DFT results

- MgZnS2 (Pmc21), Al on Zn's site: HSE06 transition level above valence band (+1/0) 3.82 eV, transition level below conduction band (+1/0) 0.06 eV
- In2CuPS2 (I-4m2, tetragonal), hydrogen interstitial (H_{i}): r2SCAN with HSE06 band edges transition level above valence band (+1/0) 0.97 eV, transition level below conduction band (+1/0) 0.01 eV
- calcium silver phosphide (CaAgP) (P-62m, hexagonal), missing calcium atom (v_{Ca}): HSE06 transition level above valence band (0/-1) 0.02 eV, transition level below conduction band (0/-1) 0.13 eV, transition level above valence band (-1/-2) 0.09 eV, transition level below conduction band (-1/-2) 0.06 eV
- wolframite-type TaScO4, magnesium on the scandium site (Mg_{Sc}): HSE06 transition level above valence band (+1/-1) 0.93 eV, transition level below conduction band (+1/-1) 4.89 eV
- magnesium zinc tin arsenide (MgZnSn2As4) (I-4, tetragonal), hydrogen interstitial (H_{i}): r2SCAN+rVV10 with HSE06 band edges (remark: further charges may be stable) transition level above valence band (+1/-1) 0.91 eV, transition level below conduction band (+1/-1) 0.06 eV
- copper gallium aluminum selenide (Cu2GaAlSe4) (I-42m, tetragonal), silicon on the gallium site (Si_{Ga}): r2SCAN with HSE06 band edges transition level above valence band (+1/0) 1.35 eV, transition level below conduction band (+1/0) 0.02 eV
- Ca6Bi2AsP (P21/c), Co on Ca's site, site 4e at 0.14 0.04 0.25: r2SCAN+rVV10 with HSE06 band edges transition level above valence band (+2/+1) 0.06 eV, transition level below conduction band (+2/+1) 1.31 eV, transition level above valence band (+1/0) 0.24 eV, transition level below conduction band (+1/0) 1.13 eV, transition level above valence band (0/-1) 1.04 eV, transition level below conduction band (0/-1) 0.33 eV
- 4H-SiC, silicon-silicon pair (Si_{C}–Si_{C}): HSE06 transition level above valence band (+2/+1) 0.72 eV, transition level below conduction band (+2/+1) 2.42 eV, transition level above valence band (+1/0) 1.11 eV, transition level below conduction band (+1/0) 2.03 eV
- zinc-blende GeSi, hydrogen on the germanium site (H_{Ge}): r2SCAN with HSE06 band edges transition level above valence band (0/-1) 0.53 eV, transition level below conduction band (0/-1) 0.57 eV
- barium zinc antimonide (Ba2ZnSb2) (Ibam, orthorhombic), vanadium on the zinc site: HSE06 transition level above valence band (+1/0) 0.35 eV, transition level below conduction band (+1/0) 0.45 eV
- bismuth molybdenum oxide (Bi10Mo3O24) (C2, monoclinic), nitrogen on the oxygen site (N_{O}), Wyckoff site 4c, atomic coordinates 0.18, 0.14, 0.84: r2SCAN with HSE06 band edges (remark: further charges may be stable) transition level above valence band (+3/+2) 0.27 eV, transition level below conduction band (+3/+2) 3.55 eV, transition level above valence band (+2/-1) 1.11 eV, transition level below conduction band (+2/-1) 2.70 eV
- polar orthorhombic HfO2 (Pca2_1, orthorhombic), titanium-yttrium pair (Ti_{Hf}–Y_{Hf}): HSE06 transition level above valence band (0/-1) 0.72 eV, transition level below conduction band (0/-1) 5.36 eV, transition level above valence band (-1/-2) 3.97 eV, transition level below conduction band (-1/-2) 2.11 eV, transition level above valence band (-2/-3) 5.42 eV, transition level below conduction band (-2/-3) 0.66 eV